{"compound": "Ag5ZnGa6", "space_group": "C2/m", "method": "r2SCAN", "unit cell volume (Z = 2) [Å³]": 405.1}
{"compound": "Sr8GaV3O16", "space_group": "C2/m", "method": "r²SCAN+U", "unit cell volume [Å³]": 739.8, "number of atoms in the cell": 56}
{"compound": "diamond cubic Si", "space_group": "Fd-3m", "method": "PET-OMat-S (machine-learned potential)", "unit cell volume [Å³]": 163.4, "number of atoms in the cell": 8, "volume per atom [Å³]": 20.42}
{"compound": "Rb2HgF4", "space_group": "I4/mmm", "method": "PET-OMAD-S (machine-learned potential)", "unit cell volume (Z = 2) [Å³]": 287.3}
{"compound": "RhSiTe", "space_group": "Pbca", "method": "HSEsol", "unit cell volume (48 atoms) [Å³]": 879.4, "volume per atom [Å³]": 18.32}
{"compound": "VSn2", "space_group": "Fddd", "method": "r2SCAN", "unit cell volume [Å³]": 994.1, "number of atoms in the cell": 48}
{"compound": "Rb2GaF5", "space_group": "P4/mmm", "method": "r²SCAN+SOC", "unit cell volume (8 atoms) [Å³]": 149.8}
{"compound": "Zn2HfO4", "space_group": "C2/m", "method": "vdW-DF3-opt2", "unit cell volume [Å³]": 177.0, "number of formula units Z": 2, "volume per atom [Å³]": 12.64}
{"compound": "pyrite-type PdAs2", "method": "WC", "unit cell volume (Z = 4) [Å³]": 219.9}
{"compound": "MgY2Rh", "space_group": "P4/mmm", "method": "HISS", "unit cell volume (Z = 1) [Å³]": 95.02}
{"compound": "VFe4Pd", "space_group": "F-43m", "method": "PBEsol", "remark": "doubtful", "unit cell volume (24 atoms) [Å³]": 281.9}
{"compound": "CsAcSSe", "space_group": "R3m", "method": "PBEsol", "unit cell volume (hexagonal axes) [Å³]": 427.4, "number of atoms in the cell": 12, "volume per atom [Å³]": 35.61}
{"compound": "AuI", "space_group": "P42/ncm", "method": "r2SCAN", "unit cell volume (Z = 4) [Å³]": 276.6, "volume per atom [Å³]": 34.58}
{"compound": "B2 MgAu", "space_group": "Pm-3m", "method": "r2SCAN", "unit cell volume (2 atoms) [Å³]": 35.02}
{"compound": "ZrSiSe", "space_group": "P4/nmm", "method": "r²SCAN+rVV10", "unit cell volume (6 atoms) [Å³]": 111.4, "volume per atom [Å³]": 18.56}
{"compound": "SnGeO3", "space_group": "R-3", "method": "HSE06+D3", "unit cell volume (hexagonal axes) [Å³]": 426.0, "number of atoms in the cell": 30}
{"compound": "Bi3Te2Cl10", "space_group": "P-1", "method": "r²SCAN+rVV10", "unit cell volume [Å³]": 866.4, "number of atoms in the cell": 30, "volume per atom [Å³]": 28.88}
{"compound": "cubic Laves phase HfV2", "method": "revPBE+D3", "unit cell volume (Z = 8) [Å³]": 369.8}
{"compound": "InN", "space_group": "R3m", "method": "PBEsol", "unit cell volume (hexagonal axes, 30 atoms) [Å³]": 464.7}
{"compound": "TaCu", "space_group": "Cmcm", "method": "MACE-MPA-0 (machine-learned potential)", "remark": "doubtful: it relaxed to a cell whose proportions differ from the given one's by over 8%", "unit cell volume (8 atoms) [Å³]": 120.9}
{"compound": "Ga4As2PSb", "space_group": "I-4", "method": "HISS+SOC", "unit cell volume [Å³]": 370.2, "number of atoms in the cell": 16}
{"compound": "Cs2LiBiI6", "space_group": "P4/mmm", "method": "PET-OMat-S (machine-learned potential)", "unit cell volume [Å³]": 483.4, "number of atoms in the cell": 10, "volume per atom [Å³]": 48.34}
{"compound": "Cs2LaBiS4", "space_group": "P2/m", "method": "r²SCAN0", "unit cell volume [Å³]": 251.8, "number of atoms in the cell": 8, "volume per atom [Å³]": 31.48}
{"compound": "Lu2RuP", "space_group": "Amm2", "method": "HSEsol", "unit cell volume (8 atoms) [Å³]": 152.7}
{"compound": "In5N2P2Sb", "space_group": "R3m", "method": "r²SCAN+SOC", "unit cell volume (hexagonal axes) [Å³]": 687.8, "number of atoms in the cell": 30}
{"compound": "CsLiTiSe3", "space_group": "Cmcm", "method": "r²SCAN+rVV10", "unit cell volume (24 atoms) [Å³]": 645.6, "volume per atom [Å³]": 26.90}
{"compound": "NaLi2Sc4W3Mo2Co2", "space_group": "P4/mmm", "method": "PBEsol", "unit cell volume (Z = 1) [Å³]": 255.9}
{"compound": "LiCuF2", "space_group": "P4/mmm", "method": "PBEsol", "remark": "doubtful: it relaxed to a cell whose proportions differ from the given one's by over 8%", "unit cell volume (Z = 1) [Å³]": 41.38}
{"compound": "Li2RbPS4", "space_group": "I-42m", "method": "PET-OMat-S (machine-learned potential)", "unit cell volume [Å³]": 367.3, "number of formula units Z": 2, "volume per atom [Å³]": 22.96}
{"compound": "vacancy-ordered double perovskite Cs2SnCl6", "space_group": "Fm-3m", "method": "r2SCAN", "unit cell volume (Z = 4) [Å³]": 1151}
{"compound": "CaGa3N3", "space_group": "P3m1", "method": "r2SCAN", "unit cell volume (Z = 1) [Å³]": 88.90}
{"compound": "cubic ThO2", "method": "r²SCAN+U", "unit cell volume [Å³]": 175.8, "number of formula units Z": 4}